Calculated properties

compound, symmetry, system, theory, remark, result, expt.
monoclinic Na4SrFe3P4O16, Pm, -, "a learned potential, harmonic, at constant volume, without any electrons' part, on a structure that the potential relaxed and DFT didn't", -, harmonic heat capacity at 298 K by a learned potential 493 J/(mol K), -
tetragonal Hf3Ni4Sb2As2, I-42m, -, r2SCAN, -, isochoric heat capacity (50 K) 69 J/(mol K); isochoric heat capacity (100 K) 172 J/(mol K); isochoric heat capacity (200 K) 241 J/(mol K); isochoric heat capacity (298 K) 258 J/(mol K); isochoric heat capacity (600 K) 271 J/(mol K); isochoric heat capacity (1000 K) 273 J/(mol K), -
tetragonal dibarium magnesium disilicate (Ba2MgSi2O7), -, -, r2SCAN, -, vibrational entropy (50 K) 20 J/(mol K); vibrational entropy (100 K) 67 J/(mol K); vibrational entropy (200 K) 160 J/(mol K); vibrational entropy (298 K) 235 J/(mol K); vibrational entropy (600 K) 406 J/(mol K); vibrational entropy (1000 K) 547 J/(mol K), -
AlB2-type molybdenum diboride, -, -, "r2SCAN+DMFT at 600 K with a fixed double counting, paramagnetic", -, "paramagnet's gap by DMFT 0.0 eV; mass enhancement by DMFT 1.15; electronic heat capacity coefficient γ by DMFT, per formula unit 4.0 mJ/(mol K²); largest instantaneous local moment along one axis by DMFT 1.74 μB; paramagnet's largest lasting local moment along one axis by DMFT 0.16 μB", "band gap 0 eV (hexagonal, metallic, no gap); MoB2 (phase not stated): Sommerfeld coefficient 3.39 mJ/(mol K²)"
tetragonal Ta-Fe compound Ta4Fe3, I4/mmm, -, r2SCAN, -, energy above hull 43 meV/atom; cohesive energy 6.59 eV/atom; states at Fermi level 0.52 per eV per atom; unenhanced Sommerfeld coefficient 8.61 mJ/(mol K²); density 13.94 g/cm³; formation energy with spin-orbit coupling -0.050 eV/atom, -
Y2Pd5In, I4mm, -, r2SCAN, -, energy above hull 95 meV/atom; cohesive energy 4.68 eV/atom; states at Fermi level 0.38 per eV per atom; unenhanced Sommerfeld coefficient 7.20 mJ/(mol K²); density 9.29 g/cm³, -
rhombohedral Ag-In-Sn compound AgIn12Sn6, R-3, -, r2SCAN, -, energy above hull 100 meV/atom; cohesive energy 2.61 eV/atom; states at Fermi level 0.43 per eV per atom; unenhanced Sommerfeld coefficient 19.2 mJ/(mol K²); density 7.27 g/cm³; formation energy with spin-orbit coupling 0.092 eV/atom, -
orthorhombic trichromium dicarbide (Cr3C2), -, -, r2SCAN, -, isochoric heat capacity (50 K) 5.0 J/(mol K); isochoric heat capacity (100 K) 29.5 J/(mol K); isochoric heat capacity (200 K) 71.5 J/(mol K); isochoric heat capacity (298 K) 93.5 J/(mol K); isochoric heat capacity (600 K) 115.5 J/(mol K); isochoric heat capacity (1000 K) 121.0 J/(mol K), heat capacity 93.5 J/(mol K) (293 K)
trigonal ordered Sc4.5In1.5N, P-3m1, -, r2SCAN, -, isochoric heat capacity (50 K) 36.4 J/(mol K); isochoric heat capacity (100 K) 94.5 J/(mol K); isochoric heat capacity (200 K) 142.1 J/(mol K); isochoric heat capacity (298 K) 158.2 J/(mol K); isochoric heat capacity (600 K) 170.1 J/(mol K); isochoric heat capacity (1000 K) 172.9 J/(mol K), -
tetragonal V-Al-Fe compound VAl2Fe, I4/mmm, -, PBEsol+DMFT, -, electronic heat capacity coefficient γ 35.992 mJ/(mol K²), -
Ga2V2O7, C2/c, -, r2SCAN+U, -, vibrational entropy (50 K) 14 J/(mol K); vibrational entropy (100 K) 51 J/(mol K); vibrational entropy (200 K) 131 J/(mol K); vibrational entropy (298 K) 204 J/(mol K); vibrational entropy (600 K) 364 J/(mol K); vibrational entropy (1000 K) 496 J/(mol K), -
IrNi3, P4/mmm, -, PBEsol+DMFT, -, electronic heat capacity coefficient γ 36.040 mJ/(mol K²), -
amorphous Sn0.71Ga0.16Mg0.13O1.79, -, -, r2SCAN+rVV10, a learned potential made the glass, vibrational entropy at 300 K 2.31 k_B per atom; zero-point energy 69.6 meV/atom, -
tetragonal V-Ru compound V2Ru, I4/mmm, -, r2SCAN, -, lowest optical phonon at the zone centre (negative if imaginary) 197.4 cm⁻¹; mean linear thermal expansion coefficient at 300 K 6.325 10⁻⁶/K; thermal expansion coefficient across the c axis at 300 K 6.525 10⁻⁶/K; thermal expansion coefficient along the c axis at 300 K 5.925 10⁻⁶/K; mean Grüneisen parameter at 300 K 1.671; heat capacity at constant pressure at 300 K 69.45 J/(mol K), -
tetragonal Sc-Rh-Pd compound Sc4RhPd3, P4/mmm, -, r2SCAN, -, energy above hull 4 meV/atom; cohesive energy 5.18 eV/atom; states at Fermi level 0.58 per eV per atom; unenhanced Sommerfeld coefficient 10.96 mJ/(mol K²); density 7.13 g/cm³, -
amorphous Ta0.47Lu0.27Hf0.26O2.1, -, -, r2SCAN+rVV10, a learned potential made the glass, vibrational entropy at 300 K 2.54 k_B per atom; zero-point energy 67.8 meV/atom, -
cubic Ti-V-Al compound Ti2V11Al3, Pm-3m, "double counting: fixed, bands: pbesol, kelvin: 600", PBEsol+DMFT at 600 K with a fixed double counting, -, "magnetic ions' share of the states at the poorer edge of the gap by DMFT, taken as 0 if there is no gap or a wide band sets it 0.00 %; electronic heat capacity coefficient by DMFT 91 mJ/(mol K²)", -
CuInAl4S8, R3m, -, r2SCAN, -, vibrational entropy (50 K) 22 J/(mol K); vibrational entropy (100 K) 85 J/(mol K); vibrational entropy (200 K) 230 J/(mol K); vibrational entropy (298 K) 343 J/(mol K); vibrational entropy (600 K) 570 J/(mol K); vibrational entropy (1000 K) 745 J/(mol K), -
Sr6GaN5, P63/mcm, -, r2SCAN, -, isochoric heat capacity (50 K) 71 J/(mol K); isochoric heat capacity (100 K) 157 J/(mol K); isochoric heat capacity (200 K) 234 J/(mol K); isochoric heat capacity (298 K) 263 J/(mol K); isochoric heat capacity (600 K) 289 J/(mol K); isochoric heat capacity (1000 K) 295 J/(mol K), -
amorphous hafnium lanthanum oxynitride (Hf0.59La0.41O1.113N0.455), -, -, r2SCAN+rVV10, a learned potential made the glass, vibrational entropy at 300 K 2.81 k_B per atom; zero-point energy 59.6 meV/atom, -
monoclinic Ba6As2NS, P21/c, -, r2SCAN+rVV10, -, energy above hull 66 meV/atom; cohesive energy 4.04 eV/atom; states at Fermi level 0.29 per eV per atom; unenhanced Sommerfeld coefficient 6.7 mJ/(mol K²); density 4.96 g/cm³, -
CuAu5, C2/m, -, r2SCAN, -, energy above hull 19 meV/atom; cohesive energy 3.51 eV/atom; states at Fermi level 0.27 per eV per atom; unenhanced Sommerfeld coefficient 3.78 mJ/(mol K²); density 17.41 g/cm³; formation energy with spin-orbit coupling -0.008 eV/atom, -
AuCu3-type MgPd3, -, -, r2SCAN, -, energy above hull 8 meV/atom; cohesive energy 3.97 eV/atom; states at Fermi level 0.91 per eV per atom; unenhanced Sommerfeld coefficient 8.60 mJ/(mol K²); density 9.39 g/cm³, -
monoclinic potassium americium oxide K2Am3O6, C2/m, -, r2SCAN, -, energy above hull 28 meV/atom; cohesive energy 5.05 eV/atom; states at Fermi level 0.36 per eV per atom; unenhanced Sommerfeld coefficient 9.3 mJ/(mol K²); density 7.31 g/cm³; formation energy with spin-orbit coupling -2.793 eV/atom, -